Computed values

orthorhombic V$_2$CoO$_6$ (Amm2); r²SCAN+U shifted to the HSE06 gap; computed absorption onset energy minus bandgap 0.13 eV; absorption threshold for vertical transitions at α = 10 μm⁻¹ 3.18 eV; absorption coefficient at 589 nm from direct transitions 0.00 per μm; maximum theoretical PV efficiency for a 0.5-micrometer-thick absorber (direct absorption only) 7.4 %
tetragonal ZrO$_2$, -1% strain applied along the [001] axis; HSE06+BSE; real part of the complex refractive index at 589 nm with excitonic effects 2.339 [experiment: ZrO2 (tetragonal, P42/nmc): refractive index 2.05 (film, visible region, approximate)]
tetragonal Ga$_2$Te$_5$ (I4/m); r²SCAN and r²SCAN+rVV10; electronic dielectric constant 13.1; lattice contribution to the permittivity ε$_{latt}$ 8.82; refraction index 3.61; birefringence 0.643; reflectance in the transparent region below the gap 0.321; α$_{el}$ 42.1 Å³ per formula unit
CuAl(Te$_{0.896}$Se$_{0.104}$)$_2$ (I-42d), configurationally random alloy; HSE06; bandgap calculated with spin–orbit coupling (SOC) 2.00 eV; computed bandgap bowing coefficient b 1.51 eV
MgZrSn (P4/nmm); r2SCAN; small-sphere absorption in water over the 400–700 nm range 15 μm²/μm³; small-sphere absorption in water over the 700–1350 nm range 5.4 μm²/μm³
face-centered cubic Au(111)/rhombohedral NdAlO$_3$(11-20) interface; r²SCAN+rVV10 (remark: this method failed a lab check: work of separation); work of separation 0.825 J/m2
monoclinic AuS (C2/m), temp. 300 K; r²SCAN+rVV10; κ-weighted median phonon group velocity for transport along the most conductive direction 2.3 km s⁻¹; median heat-carrier lifetime in the most thermally conductive direction 21 ps
orthorhombic UAgRbSe$_3$ (Cmcm); HSE06; computed energy gap 1.87 eV